Calculated properties

r2SCAN predicts that tetragonal NaCdPO4 [#82] has a unit cell volume of 215.6 Å³ and a number of atoms in the cell of 14. r2SCAN gives CaIn5O8 [P4332] a unit cell volume of 787.4 Å³ and a number of atoms in the cell of 56.